Calculated properties

## monoclinic Ca2Mg4Zn3 in C2/m
DFT-r2SCAN results
electric field gradient V_zz at Ca: 1.04 ×10²¹ V/m²
η_Q(Ca): 0.10
absolute value of eQV_zz/h at the calcium nucleus: 1.03 MHz
highest-frequency Ca NQR line: 0.220 MHz

## tetragonal MgHf2Ir2 in P4/mbm
DFT-r2SCAN results
electric field gradient V_zz at Mg: 2.97 ×10²¹ V/m²
η_Q(Mg): 0.00
absolute value of eQV_zz/h at the magnesium nucleus: 14.3 MHz
highest-frequency Mg NQR line: 4.29 MHz
η_Q(Hf): 0.32

## orthorhombic C4H6MnO5 in Pna21
r²SCAN+U+rVV10 results
electric field gradient V_zz at Mn: -3.18 ×10²¹ V/m²
η_Q(Mn): 0.37
absolute value of eQV_zz/h at the manganese nucleus: 25.4 MHz
highest-frequency Mn NQR line: 7.42 MHz

## monoclinic CuNi(SO4)2 in P21/c
r²SCAN+U results
electric field gradient V_zz at Cu: -17.1 ×10²¹ V/m²
η_Q(Cu): 0.06
absolute value of eQV_zz/h at the copper nucleus: 91.1 MHz
highest-frequency Cu NQR line: 45.6 MHz
electric field gradient V_zz at Ni: -2.70 ×10²¹ V/m²
η_Q(Ni): 0.52

## CaMg3In7 in Cmcm
DFT-r2SCAN results
electric field gradient V_zz at Ca: 1.52 ×10²¹ V/m²
η_Q(Ca): 0.57
absolute value of eQV_zz/h at the calcium nucleus: 1.50 MHz
highest-frequency Ca NQR line: 0.309 MHz

## trigonal Ba3Y2ReO9 in P-3m1
DFT-r2SCAN results
electric field gradient V_zz at Y: -0.58 ×10²¹ V/m²
η_Q(Y): 0.00
electric field gradient V_zz at Re: -20.7 ×10²¹ V/m²
η_Q(Re): 0.00
absolute value of eQV_zz/h at the rhenium nucleus: 971 MHz
highest-frequency Re NQR line: 291 MHz

## hexagonal MnRhGe in P63/mmc
DFT-r2SCAN results
electric field gradient V_zz at Mn: -0.25 ×10²¹ V/m²
η_Q(Mn): 0.00
absolute value of eQV_zz/h at the manganese nucleus: 2.02 MHz
highest-frequency Mn NQR line: 0.607 MHz
electric field gradient V_zz at Rh: 7.35 ×10²¹ V/m²
η_Q(Rh): 0.00

## tetragonal Sc2VGaC in P4/mmm
DFT-r2SCAN results
electric field gradient V_zz at C: -1.59 ×10²¹ V/m²
η_Q(C): 0.00

## Li3Y3PuSe8 in R-3m
r²SCAN+rVV10 results
electric field gradient V_zz at Li: 0.018 ×10²¹ V/m²
η_Q(Li): 0.12
absolute value of eQV_zz/h at the lithium nucleus: 0.018 MHz
highest-frequency Li NQR line: 0.009 MHz
electric field gradient V_zz at Y: 1.06 ×10²¹ V/m²
η_Q(Y): 0.49

## NaAg2Cd4 in I4/mmm
DFT-r2SCAN results
electric field gradient V_zz at Cd: 7.33 ×10²¹ V/m²
η_Q(Cd): 0.66

## Ca2InRhO6 in P21/c
DFT-r2SCAN results
electric field gradient V_zz at Ca: -2.92 ×10²¹ V/m²
η_Q(Ca): 0.61
absolute value of eQV_zz/h at the calcium nucleus: 2.88 MHz
highest-frequency Ca NQR line: 0.592 MHz
electric field gradient V_zz at In: 6.05 ×10²¹ V/m²
η_Q(In): 0.78

## Mn2CoSi in Pmmm
DFT-r2SCAN results
electric field gradient V_zz at Co: 4.84 ×10²¹ V/m²
η_Q(Co): 0.26
absolute value of eQV_zz/h at the cobalt nucleus: 49.1 MHz
highest-frequency Co NQR line: 10.5 MHz
electric field gradient V_zz at Si: -1.61 ×10²¹ V/m²
η_Q(Si): 0.28

## monoclinic Cs2Ag2SrI6 in C2/m
r²SCAN+rVV10 results
electric field gradient V_zz at Sr: 2.34 ×10²¹ V/m²
η_Q(Sr): 0.76
absolute value of eQV_zz/h at the strontium nucleus: 17.3 MHz
highest-frequency Sr NQR line: 2.74 MHz

## orthorhombic RbK2PtO2 in Pnnm
DFT-r2SCAN results
electric field gradient V_zz at Rb: 11.1 ×10²¹ V/m²
η_Q(Rb): 0.37
absolute value of eQV_zz/h at the rubidium nucleus: 35.9 MHz
highest-frequency Rb NQR line: 18.4 MHz
electric field gradient V_zz at K: 3.49 ×10²¹ V/m²
η_Q(K): 0.07

## rhombohedral BaRh2Zn in R3m
DFT-r2SCAN results
electric field gradient V_zz at Ba: -15.8 ×10²¹ V/m²
η_Q(Ba): 0.00
absolute value of eQV_zz/h at the barium nucleus: 90.4 MHz
highest-frequency Ba NQR line: 45.2 MHz
electric field gradient V_zz at Zn: 11.0 ×10²¹ V/m²
η_Q(Zn): 0.00

## Sr2CaSn6 in C2/m
DFT-r2SCAN results
electric field gradient V_zz at Sr: -1.82 ×10²¹ V/m²
η_Q(Sr): 0.70
absolute value of eQV_zz/h at the strontium nucleus: 13.4 MHz
highest-frequency Sr NQR line: 2.15 MHz
electric field gradient V_zz at Ca: 0.69 ×10²¹ V/m²
η_Q(Ca): 0.83

## orthorhombic NbAl in Cmmm
DFT-r2SCAN results
electric field gradient V_zz at Nb: 6.20 ×10²¹ V/m²
η_Q(Nb): 0.01
absolute value of eQV_zz/h at the niobium nucleus: 47.9 MHz
highest-frequency Nb NQR line: 7.99 MHz
electric field gradient V_zz at Al: -2.87 ×10²¹ V/m²
η_Q(Al): 0.03

## tetragonal MgTi4Rh5 in P4/mmm
DFT-r2SCAN results
electric field gradient V_zz at Mg: -0.09 ×10²¹ V/m²
η_Q(Mg): 0.00
absolute value of eQV_zz/h at the magnesium nucleus: 0.447 MHz
highest-frequency Mg NQR line: 0.134 MHz

## rhombohedral Ca2PdSi in R3m
r²SCAN+rVV10 results
electric field gradient V_zz at Pd: 12.2 ×10²¹ V/m²
η_Q(Pd): 0.00
absolute value of eQV_zz/h at the palladium nucleus: 195 MHz
highest-frequency Pd NQR line: 58.4 MHz
electric field gradient V_zz at Si: 3.00 ×10²¹ V/m²
η_Q(Si): 0.00

## monoclinic La2Y3Pt4 in P21/c
DFT-r2SCAN results
electric field gradient V_zz at La: 7.12 ×10²¹ V/m²
absolute value of eQV_zz/h at the lanthanum nucleus: 35.4 MHz
highest-frequency La NQR line: 7.58 MHz

## scheelite-type scandium vanadate
DFT-r2SCAN results
electric field gradient V_zz at Sc: -0.62 ×10²¹ V/m²
η_Q(Sc): 0.00
absolute value of eQV_zz/h at the scandium nucleus: 3.29 MHz
highest-frequency Sc NQR line: 0.705 MHz
electric field gradient V_zz at V: 6.65 ×10²¹ V/m²
η_Q(V): 0.00

## MgPt7Ge2Bi2 in I4/mmm
DFT-r2SCAN results
electric field gradient V_zz at Mg: -0.28 ×10²¹ V/m²
η_Q(Mg): 0.00
absolute value of eQV_zz/h at the magnesium nucleus: 1.33 MHz
highest-frequency Mg NQR line: 0.400 MHz
electric field gradient V_zz at Ge: -9.36 ×10²¹ V/m²
η_Q(Ge): 0.00

## CsNa2BiCl6 in R3
r²SCAN+rVV10 results
electric field gradient V_zz at Cs: 6.34 ×10²¹ V/m²
η_Q(Cs): 0.00
absolute value of eQV_zz/h at the cesium nucleus: 0.526 MHz
highest-frequency Cs NQR line: 0.113 MHz
electric field gradient V_zz at Bi: -5.58 ×10²¹ V/m²
η_Q(Bi): 0.00

## La2CoN2 in I4/mmm
DFT-r2SCAN results
electric field gradient V_zz at La: 15.9 ×10²¹ V/m²
η_Q(La): 0.09
absolute value of eQV_zz/h at the lanthanum nucleus: 79.1 MHz
highest-frequency La NQR line: 16.9 MHz
electric field gradient V_zz at Co: 2.00 ×10²¹ V/m²
η_Q(Co): 0.22

## orthorhombic Cs2LiSnBr5 in Cmc21
r²SCAN+rVV10 results
electric field gradient V_zz at Li: 0.108 ×10²¹ V/m²
η_Q(Li): 0.33
absolute value of eQV_zz/h at the lithium nucleus: 0.104 MHz
highest-frequency Li NQR line: 0.053 MHz
electric field gradient V_zz at Sn: -6.95 ×10²¹ V/m²
η_Q(Sn): 0.43

## monoclinic Ta5Nb4In2 in C2/m
DFT-r2SCAN results
electric field gradient V_zz at In: 3.88 ×10²¹ V/m²
η_Q(In): 0.67
absolute value of eQV_zz/h at the indium nucleus: 72.4 MHz
highest-frequency In NQR line: 11.6 MHz

## La4Pd12Ag in Im-3m
DFT-r2SCAN results
electric field gradient V_zz at La: -0.99 ×10²¹ V/m²
η_Q(La): 0.00
absolute value of eQV_zz/h at the lanthanum nucleus: 4.91 MHz
highest-frequency La NQR line: 1.05 MHz
electric field gradient V_zz at Ag: 0.00 ×10²¹ V/m²

## La5SbSe4 in I4/mmm
r²SCAN+rVV10 results
electric field gradient V_zz at Sb: 3.06 ×10²¹ V/m²
η_Q(Sb): 0.00
absolute value of eQV_zz/h at the antimony nucleus: 40.1 MHz
highest-frequency Sb NQR line: 12.0 MHz

## monoclinic SrMg9Cu3 in C2/m
DFT-r2SCAN results
electric field gradient V_zz at Sr: 1.25 ×10²¹ V/m²
η_Q(Sr): 0.87
absolute value of eQV_zz/h at the strontium nucleus: 9.21 MHz
highest-frequency Sr NQR line: 1.44 MHz

## TiNiSi-type TbPdAl
DFT-r2SCAN results
electric field gradient V_zz at Pd: 14.9 ×10²¹ V/m²
η_Q(Pd): 0.33
absolute value of eQV_zz/h at the palladium nucleus: 238 MHz
highest-frequency Pd NQR line: 69.9 MHz
electric field gradient V_zz at Al: -1.18 ×10²¹ V/m²
η_Q(Al): 0.52

## tetragonal ZrMoSi in I4/mmm
DFT-r2SCAN results
electric field gradient V_zz at Zr: -3.89 ×10²¹ V/m²
η_Q(Zr): 0.01
absolute value of eQV_zz/h at the zirconium nucleus: 16.6 MHz
highest-frequency Zr NQR line: 4.97 MHz
electric field gradient V_zz at Mo: -1.07 ×10²¹ V/m²
η_Q(Mo): 0.56

## Ca5Mg2Zn2Ga in P4/mbm
DFT-r2SCAN results
electric field gradient V_zz at Mg: -0.59 ×10²¹ V/m²
η_Q(Mg): 0.46
absolute value of eQV_zz/h at the magnesium nucleus: 2.82 MHz
highest-frequency Mg NQR line: 0.814 MHz
electric field gradient V_zz at Zn: -1.91 ×10²¹ V/m²
η_Q(Zn): 0.84